First-principles data

- Ba2Ag3Ga5 (Ibam): DFT-r2SCAN plasma frequency 3.21 eV, rms electron group velocity at EF 4.76 ×10⁵ m/s, product of electrical resistivity ρ and carrier mean free path λ 24.4 ×10⁻¹⁶ Ω m², minimum plasma energy ħω_p 2.61 eV, Drude plasma energy (maximum over directions) 3.84 eV, electrical resistivity times electron mean free path (ρ·λ) for transport along the best axis 17.6 ×10⁻¹⁶ Ω m²
- HfRhAl2 (Cmcm): DFT-r2SCAN plasma frequency 4.07 eV, rms electron group velocity at EF 4.78 ×10⁵ m/s, product of electrical resistivity ρ and carrier mean free path λ 16.0 ×10⁻¹⁶ Ω m², minimum plasma energy ħω_p 2.97 eV, Drude plasma energy (maximum over directions) 5.04 eV, electrical resistivity times electron mean free path (ρ·λ) for transport along the best axis 11.0 ×10⁻¹⁶ Ω m²
- ZrOsAs (P6̄2m): DFT-r2SCAN plasma frequency 3.05 eV, rms electron group velocity at EF 2.72 ×10⁵ m/s, product of electrical resistivity ρ and carrier mean free path λ 16.2 ×10⁻¹⁶ Ω m², minimum plasma energy ħω_p 2.04 eV, Drude plasma energy (maximum over directions) 4.41 eV, electrical resistivity times electron mean free path (ρ·λ) for transport along the best axis 7.88 ×10⁻¹⁶ Ω m²
- Sc₂Ni₃Al₉ (C2/c): DFT-r2SCAN plasma frequency 1.73 eV, rms electron group velocity at EF 2.01 ×10⁵ m/s, product of electrical resistivity ρ and carrier mean free path λ 35.8 ×10⁻¹⁶ Ω m², minimum plasma energy ħω_p 1.56 eV, Drude plasma energy (maximum over directions) 1.89 eV, electrical resistivity times electron mean free path (ρ·λ) for transport along the best axis 30.3 ×10⁻¹⁶ Ω m²
- CuAl2 (I4/mmm): DFT-r2SCAN plasma frequency 10.07 eV, rms electron group velocity at EF 12.8 ×10⁵ m/s, product of electrical resistivity ρ and carrier mean free path λ 6.43 ×10⁻¹⁶ Ω m², minimum plasma energy ħω_p 9.87 eV, Drude plasma energy (maximum over directions) 10.45 eV, electrical resistivity times electron mean free path (ρ·λ) for transport along the best axis 5.84 ×10⁻¹⁶ Ω m²
- LaAg2Zn2 (I4/mmm): DFT-r2SCAN plasma frequency 5.26 eV, rms electron group velocity at EF 5.56 ×10⁵ m/s, product of electrical resistivity ρ and carrier mean free path λ 10.7 ×10⁻¹⁶ Ω m², minimum plasma energy ħω_p 4.07 eV, Drude plasma energy (maximum over directions) 5.77 eV, electrical resistivity times electron mean free path (ρ·λ) for transport along the best axis 9.01 ×10⁻¹⁶ Ω m²
- TiFeNi₆ (P4/mmm): DFT-r2SCAN plasma frequency 3.35 eV, rms electron group velocity at EF 2.84 ×10⁵ m/s, product of electrical resistivity ρ and carrier mean free path λ 17.1 ×10⁻¹⁶ Ω m², minimum plasma energy ħω_p 3.33 eV, Drude plasma energy (maximum over directions) 3.40 eV, electrical resistivity times electron mean free path (ρ·λ) for transport along the best axis 16.0 ×10⁻¹⁶ Ω m²
- Ca₃ScSe₄ (P4/mmm): DFT-r2SCAN plasma frequency 2.54 eV, rms electron group velocity at EF 4.67 ×10⁵ m/s, product of electrical resistivity ρ and carrier mean free path λ 37.0 ×10⁻¹⁶ Ω m², minimum plasma energy ħω_p 1.45 eV, Drude plasma energy (maximum over directions) 2.93 eV, electrical resistivity times electron mean free path (ρ·λ) for transport along the best axis 28.6 ×10⁻¹⁶ Ω m²